compound & space group & functional & remark & net magnetic moment [μB per formula unit] \\
\hline
Sc$_2$CBr$_2$ & No. 166 & HSE06+D3 & - & 0.00 \\
O$_6$RuSnSr$_2$ & I4/m & DFT (PBE) & not the ground state & 2.0 \\
Y$_2$Os$_3$B$_5$ & No. 5 & DFT (PBE) & - & 0.00 \\
C15 ZrCo$_2$ & - & PBE0 & in its own antiferromagnetic order & 0.00 \\
Ag$_2$HgS$_2$ & No. 12 & r²SCAN+rVV10 & - & 0.00 \\
Yb2BiO2(AsO4) & Cmc21 & r2SCAN meta-GGA & - & 0.25 \\
Hg$_4$SeF$_2$ & No. 42 & r²SCAN+D4 & - & 0.00 \\
W$_2$Co$_3$Ag & No. 166 & DFT (PBE) & another spin order may be lower & 4.46 \\